Calculated properties

- sphalerite-type cadmium(II) telluride: PBE conventional cell volume (Z = 4) 290.6 Å³
- chromium manganese fluoride Cr₂MnF₁₂ (I4̄2d): PBE+U conventional cell volume 927.0 Å³, number of formula units Z 4
- lead bismuth vanadium oxide Pb₃BiV₃O₁₂ (Cc): HSE06+D3 conventional cell volume (Z = 4) 1217 Å³
- HgH₃F₃O (P2₁/m): r²SCAN+rVV10 conventional cell volume (16 atoms) 159.8 Å³, volume per atom 9.990 Å³
- Cu₂O₅Se (C2/c): r²SCAN+U+rVV10 conventional cell volume (Z = 4) 365.8 Å³
- yttrium tribromide (R3̄): HSE06+D3(BJ) conventional cell volume (hexagonal axes) 792.5 Å³, number of atoms in the cell 24, volume per atom 33.02 Å³
- sodium tin selenide Na₂Sn₂Se₃ (P2₁/c): r²SCAN+rVV10 conventional cell volume (Z = 4) 754.9 Å³
- NbMoCN (R3m): PET-OMat-S (machine-learned potential) conventional cell volume (hexagonal axes, 12 atoms) 131.1 Å³
- magnesium zinc selenide MgZn₂Se₃ (Immm): PET-OMAD-S (machine-learned potential) conventional cell volume 227.8 Å³, number of atoms in the cell 12
- Si₃S₇ (P1̄): r²SCAN+rVV10 conventional cell volume 498.4 Å³, number of atoms in the cell 20
- barium cobalt iron nitride Ba₄CoFeN₄ (P2₁/m): r2SCAN conventional cell volume 1355 Å³, number of atoms in the cell 60
- Hg₂Te₃O₈ (C2/c): HSE06 conventional cell volume 969.8 Å³, number of formula units Z 4
- CsICl6 (R-3m): r2SCAN conventional cell volume (hexagonal axes, 24 atoms) 789.9 Å³
- In₂Al₂PBi₃ (R3m): GAM conventional cell volume (hexagonal axes, 24 atoms) 841.3 Å³, volume per atom 35.05 Å³
- disilicon dinitride oxide (Ima2): r2SCAN conventional cell volume 462.4 Å³, number of atoms in the cell 40
- Ti₂CN₄ (P1̄): r²SCAN+rVV10 conventional cell volume (70 atoms) 867.3 Å³
- rubidium thallium chloride Rb₃TlCl₄ (I4/mmm): PBEsol conventional cell volume (Z = 2) 544.4 Å³, volume per atom 34.02 Å³
- LZP (P2₁/c): r2SCAN conventional cell volume (Z = 4) 987.1 Å³, volume per atom 13.71 Å³
- zirconium molybdenum boride ZrMo₃B₄ (Pmm2): r2SCAN conventional cell volume 88.06 Å³, number of formula units Z 1
- Y8O8STe3 (P4/mmm): MACE-MPA-0 (machine-learned potential) conventional cell volume (20 atoms) 374.8 Å³
- Sr-Pd-Pt-Bi compound Sr₂PdPtBi₂ (Pc): HSE06 conventional cell volume 343.9 Å³, number of formula units Z 2
- defect stannite In₂HgTe₄: r²SCAN+rVV10 conventional cell volume (14 atoms) 489.3 Å³, volume per atom 34.95 Å³
- europium gold germanide EuAuGe (P6₃/mmc): r2SCAN conventional cell volume (Z = 2) 142.0 Å³
- sodium silver aluminum oxide Na₂AgAl₃O₆ (C2/c): MACE-MPA-0 (machine-learned potential) conventional cell volume (48 atoms) 493.0 Å³
- niobium dinitride (C2/m): r2SCAN conventional cell volume (12 atoms) 121.7 Å³
- indium aluminum phosphide In₃Al₂P₅ (C2/m): LDA conventional cell volume 365.6 Å³, number of formula units Z 2
- rhombohedral elemental antimony: PBE conventional cell volume (hexagonal axes) 191.3 Å³, number of atoms in the cell 6
- lanthanum manganese cobalt arsenide La₂MnCo₃As₄ (P4̄m2): r2SCAN conventional cell volume 176.1 Å³, number of atoms in the cell 10, volume per atom 17.61 Å³
- calcium tin oxide Ca₃SnO (P6₃/mmc): HSE06 conventional cell volume 457.2 Å³, number of formula units Z 4
- vanadium aluminum germanide V₈AlGe₂ (C2/m): r2SCAN conventional cell volume (Z = 2) 298.6 Å³
- SrCa3Pd4In2 (P1): r2SCAN conventional cell volume (10 atoms) 237.4 Å³
- barium iridium zinc oxide Ba₂IrZnO₆ (Fm3̄m): HSE06 (remark: not the ground state) conventional cell volume (Z = 4) 528.9 Å³